Crystal	Space group	System	Method	Result
(100) B<sub>2</sub>RuY surface	Pnma	Y termination above 2 B	DFT (r2SCAN)	vacuum work function 2.70 eV
spinel Fe<sub>2</sub>O<sub>4</sub>Zn	-	-	r²SCAN+U	MFP above which phonons contribute half of κ<sub>L</sub> at 300 K from the Boltzmann transport equation with r²SCAN+U 166.5 nm; four-phonon contribution to the total scattering rate of heat-carrying phonons at 300 K (BTE, r2SCAN+U) 5.7 %; gain in phonon thermal conductivity at 300 K with a single isotope per element (r2SCAN with a Hubbard U) 1.59 %